Simulation summary

r2SCAN gives Ca3Zn2In2 (Cmmm) an ε′(633 nm) of -12 and an ε2 at 633 nm of 10.
PBEsol+DMFT at 600 K with a fixed double counting, paramagnetic predicts that LuMo6S8 (R-3) has a DMFT-calculated electronic gap of the paramagnet of 0.0 eV, a DMFT mass enhancement of 1.10, a γ_DMFT per f.u. of 14.8 mJ/(mol K²), a maximum DMFT instantaneous local moment √⟨m_z²⟩ of 1.70 μB and a largest long-time local moment (z component, paramagnetic DMFT) of 0.10 μB. Measurements on LuMo6S8 (R-3) find a band gap of 0 eV (PbMo6S8 type, a metal, no gap).
SevenNet-0 (machine-learned potential) gives ordered Zr1.5Ti0.5NbN3 (C2/m) a formation energy per atom of -1.46 eV per atom.
r2SCAN predicts that CuMg2V2O8 (P21/c) has a V–O nearest-neighbor distance of 1.66 angstrom, a Cu–O nearest-neighbor distance of 1.92 angstrom and a Mg–O nearest-neighbor distance of 2.03 angstrom.
r2SCAN predicts that Y2MgIr5B2 (P4/mbm) has a density of electronic states at εF of 0.29 per eV per atom.
r2SCAN+rVV10 predicts that rhombohedral Ti5Al2C3(0001) grown on cubic BAs(110) (remark: this method failed a lab check: work of separation) has an interfacial work of separation of 3.63 J/m2.
r2SCAN predicts that CaLa2Mg3 (P4/mmm) has a density of electronic states at εF of 0.76 per eV per atom.
rev-vdW-DF2 predicts that Pd6Ge2As (P-62m) (remark: doubtful: it includes the strain energy of another functional's geometry) has a formation energy per atom of -0.38 eV per atom.
r2SCAN gives Zn2ZrO4 (C2/m) a formation energy per atom of -2.46 eV per atom.
r2SCAN+rVV10 gives LiTl2AgSe2 (Ibam) a Li–Se nearest-neighbor distance of 2.58 angstrom, an Ag–Se nearest-neighbor distance of 2.74 angstrom and a Tl–Se nearest-neighbor distance of 3.23 angstrom.
r2SCAN gives BaCuZn2F8 (P-1) a conduction-band effective mass 10° off the ac-plane normal of 22 m₀ and a conduction-band effective mass at 5° from the normal to the (001) plane of 42 m₀.
r2SCAN+rVV10 predicts that CuGaZrTe3 (P21/m) has a second-order elastic constant C11 of 48.6 GPa, a second-order elastic constant C12 of 19.9 GPa, a second-order elastic constant C13 of 34.0 GPa, a second-order elastic constant C22 of 77.1 GPa, a second-order elastic constant C23 of 17.7 GPa and a second-order elastic constant C33 of 56.2 GPa.
r2SCAN predicts that Sr2PtAu3In4 (P-4m2) has an ε′(633 nm) of -15 and an ε2 at 633 nm of 14.
r2SCAN predicts that MgIn2F8 (C2/m) has a m* of holes at 3° from the c-axis of 3.2 m₀, an effective mass of holes at 3° to the bc-plane normal of 8.1 m₀ and a hole effective mass along [010] of 10 m₀.
r2SCAN+rVV10 gives AgBiO2 (P21/m) an effective mass of electrons of 0.51 m₀.
Stillinger-Weber (force field) gives HgZn5S4Se2 (P3m1) a bulk modulus of 81 GPa.
r2SCAN+rVV10 predicts that CaLaNiSi (R3m) has an unsigned quadrupole coupling constant (QCC) of La of 31.9 MHz, a highest zero-field quadrupole resonance frequency of the La nuclei of 6.84 MHz, a Ni-site Vzz of 4.85 ×10²¹ V/m², an EFG asymmetry parameter η at the Ni site of 0.00, an unsigned quadrupole coupling constant (QCC) of Ni of 19.0 MHz and a highest zero-field quadrupole resonance frequency of the Ni nuclei of 9.50 MHz.
r2SCAN+rVV10 shifted to the HSE06 gap gives ZrHSI (R3m) a refractive index perpendicular to the c axis at 589 nm of 3.12 and a n (E ∥ c, λ = 589 nm) of 2.90.
r2SCAN+rVV10 predicts that C7H11MnN2O4P (P21) has a shear modulus of elasticity of 11.8 GPa, a Young's modulus of elasticity of 30.2 GPa, a transverse contraction ratio of 0.28, a ρ_calc of 1.90 g/cc, a bulk modulus under hydrostatic loading of 21.5 GPa and a universal elastic anisotropy (AU) of 1.1.
r2SCAN predicts that the fluorine interstitial in Al42.86O42.86N14.29 glass (avg. over sites) (remark: the same calculation in HSE06 failed its lab check in oxides; a learned potential made the glass) has an acceptor ionization energy (0/-) of 0.81 eV.
r2SCAN predicts that Au (Fm-3m) has a formation energy per atom of 0.00 eV per atom.
r2SCAN+rVV10 gives PtSeS (P3m1) (at T = 300 K) a phonon thermal conductivity in the a direction inside one 100 nm grain of 32 W m⁻¹ K⁻¹, a phonon thermal conductivity in the b direction inside one 100 nm grain of 32 W m⁻¹ K⁻¹ and an intragrain lattice thermal conductivity along c for a grain size of 100 nm of 1.6 W m⁻¹ K⁻¹.
r2SCAN+rVV10 predicts that Cs2CdCrS4 (Fddd) has an energy above the convex hull of 77 meV per atom, a cohesive energy of 3.44 eV per atom and a ρ_calc of 3.74 g/cc.
r2SCAN predicts that ThZn4Ga3 (P4/mmm) has a cell volume per atom of 18.0 Å^3/atom.
r2SCAN gives RbCuCl3 (C2/c) a formation energy per atom of -1.38 eV per atom.
r2SCAN predicts that V3Ir2Pt3 (Immm) has a shear modulus of elasticity of 136 GPa, a Young's modulus of elasticity of 345 GPa, a transverse contraction ratio of 0.27, a ρ_calc of 16.3 g/cc, a bulk modulus under hydrostatic loading of 248 GPa and a universal elastic anisotropy (AU) of 0.53.
r2SCAN with HSE06 band edges predicts that a fluorine-on-oxygen substitution in wolframite-type GaTaO4 (P2/c) (4g (0.23, 0.11, 0.92), in the defect's most favourable growth limit) has a defect formation energy with EF halfway between the VBM and CBM of -0.58 eV.
r2SCAN gives MnIr2 (Cm) a max. atomic moment of 3.69 μB, a spontaneous magnetization of 0.00 T, an absolute value of the spin polarization at EF of 0.00 % and a ferromagnetic stabilization energy relative to the lowest competing magnetic order of -329 meV per magnetic atom.
r2SCAN gives the interface between Rh2P and GaN(10-10) an interfacial energy γ of 1.98 J/m2.
r2SCAN predicts that a (101)-oriented surface of BaAgSF (P4/nmm) (terminated by S over AgF) has an outward relaxation of surface S atoms relative to the slab center of -0.15 angstrom.
PBEsol gives B2Al3NP4 (R3m) a formation energy per atom of -0.39 eV per atom.
MACE-MPA-0 (machine-learned potential) predicts that Ti5MoCu2 (I4/mmm) (remark: without LO-TO splitting) has a maximum zone-center phonon frequency (no LO-TO splitting) of 246 cm^-1.